With AM05, we obtain for a neutral cobalt-site vacancy in NiCoSi₄ (R-3m, #166) (supercell size: 24 atoms, reference: pure elements) (remark: doubtful: it includes the strain energy of another functional's geometry) a defect formation energy of 3.21 eV. Calculations on a neutral nitrogen interstitial in AlInScN₃ (P3m1, #156) (supercell size: 24 atoms, reference: pure elements) with MACE-MPA-0 (machine-learned potential) yield a defect formation energy of 2.64 eV. With rSCAN, we obtain for a neutral ruthenium-site vacancy in RuSrO₃ (Cmcm, #63) (supercell size: 30 atoms, reference: pure elements) (remark: doubtful: it includes the strain energy of another functional's geometry) a defect formation energy of 3.31 eV. With DFT (r2SCAN), we obtain for a neutral Th interstitial in ThRh3 (Pm-3m) (32-atom cell, Th-rich) (remark: doubtful) a defect formation energy of 0.22 eV. With MACE-MPA-0+D3(BJ) (machine-learned potential), we obtain for a neutral rubidium-site vacancy in SnRbCsI₆ (F-43m, #216) (supercell size: 36 atoms, reference: pure elements) a defect formation energy of 3.62 eV. With DFT-PBE, we obtain for a neutral silicon-site vacancy (site 6 of 8) in ordered Ge₀.₀₆₂₅Si₀.₉₃₇₅ (Amm2, #38) (in the silicon-rich limit, using a cell of 32 atoms) (remark: doubtful: it includes the strain energy of another functional's geometry) a defect formation energy of 3.36 eV. Calculations on a neutral selenium-on-tellurium antisite in ordered GaTe₀.₅Se₀.₅ (P6₃mc, #186) (supercell size: 32 atoms, reference: pure elements) with DFT (LDA) (remark: doubtful: it includes the strain energy of another functional's geometry) yield a defect formation energy of -0.48 eV. Calculations on a neutral silicon-site vacancy in ordered Si₀.₅Ge₀.₅ (Imm2, #44) (in the germanium-rich limit, using a cell of 32 atoms) with DFT-PBEsol yield a defect formation energy of 2.70 eV.